First-principles data

With r²SCAN, we obtain for hexagonal C₃Ta₂W [P6₃/mmc, No. 194] a calculated density of 14.89 g/cm³, a signed distance to the hull of all other phases (positive above) of 106 meV per atom, a cohesion energy of 8.20 eV/atom and a DOS at the Fermi level of 0.23 per eV per atom.